Computed values

According to DFT-r2SCAN, a neutral vacant aluminum site in GaAl3N4 in Cm, no. 8 (Wyckoff 2a, (x, y, z) = (0.75, 0, 0.08), Al-rich chemical potentials) has an unrelaxed formation energy E_f of 10.23 eV and a total magnetic moment change ΔM of 3 μ_B.